Calculations on Ti5MoSn2 in P-4m2 with PBEsol yield a volume of the unit cell (8 atoms) of 136.2 Å³.
With HSE06, we obtain for SrPt2Zn3 in P6/mmm a volume of the unit cell (6 atoms) of 112.3 Å³ and a volume per atom of 18.71 Å³.
With PBE, we obtain for Al2SbAs in P-4m2 a volume of the unit cell (4 atoms) of 107.1 Å³.
With r2SCAN+D3(BJ)-ATM, we obtain for Pd3V2S8 in P-3m1 a volume of the unit cell (Z = 1) of 291.7 Å³.
Calculations on CuCo2IrTe6 in P-31m with r2SCAN yield a volume of the unit cell (Z = 1) of 220.3 Å³.
With PBEsol, we obtain for W6Ag in Fmmm a volume of the unit cell of 443.9 Å³ and a number of formula units Z of 4.
With r2SCAN+U, we obtain for Li2CrF4 in C2/m a volume of the unit cell of 159.6 Å³ and a number of atoms in the cell of 14.
With PBE, we obtain for TiWO5 in Pm a volume of the unit cell (Z = 1) of 92.76 Å³ and a volume per atom of 13.25 Å³.
With r2SCAN, we obtain for TiVGaC in P-3m1 a volume of the unit cell of 101.4 Å³ and a number of atoms in the cell of 8.
Calculations on CuTiMoS4 in Imma with r2SCAN yield a volume of the unit cell of 501.8 Å³, a number of formula units Z of 4 and a volume per atom of 17.92 Å³.
Calculations on TaNTe in R-3m with r2SCAN+rVV10 yield a volume of the unit cell (hexagonal axes) of 336.8 Å³ and a number of formula units Z of 6.
Calculations on TiCuAl4 in Cmmm with PBEsol yield a volume of the unit cell of 213.5 Å³ and a number of atoms in the cell of 12.
Calculations on LaMoO4 in I41/a with PBEsol yield a volume of the unit cell (Z = 4) of 332.9 Å³.
With PBEsol, we obtain for WMoSi2 in P-6m2 a volume of the unit cell of 58.37 Å³, a number of formula units Z of 1 and a volume per atom of 14.59 Å³.
Calculations on Hf4SiGe3 in Pm-3m with PET-OMAD-S (machine-learned potential) yield a volume of the unit cell of 152.9 Å³ and a number of atoms in the cell of 8.
With PET-OMat-S (machine-learned potential), we obtain for Ti12Mo2FeNi in Cmmm a volume of the unit cell (32 atoms) of 509.6 Å³.
Calculations on CsAlP2Se4S3 in C2 with r2SCAN+rVV10 yield a volume of the unit cell of 591.4 Å³ and a number of atoms in the cell of 22.
Calculations on ZrTaGe2 in Pmmm with PET-OMAD-S (machine-learned potential) yield a volume of the unit cell (Z = 1) of 70.11 Å³ and a volume per atom of 17.53 Å³.
With r2SCAN, we obtain for Sr9P5N in Cm a volume of the unit cell (Z = 2) of 920.4 Å³.
With r2SCAN+rVV10, we obtain for AgAlTeS in Cc a volume of the unit cell (16 atoms) of 403.7 Å³ and a volume per atom of 25.23 Å³.
With r2SCAN, we obtain for AlBP2 in P3m1 a volume of the unit cell (Z = 3) of 191.2 Å³.
Calculations on Na2SICl3Br2 in Fmm2 with MACE-MPA-0+D3(BJ) (machine-learned potential) (remark: doubtful: it relaxed to a cell whose proportions differ from the given one's by over 8%) yield a volume of the unit cell (36 atoms) of 1036 Å³.
With PBE, we obtain for Li3GaP2 in Ibam a volume of the unit cell of 403.9 Å³ and a number of atoms in the cell of 24.
With rVV10, we obtain for LuCu4Al8 in I4/mmm a volume of the unit cell (26 atoms) of 395.2 Å³.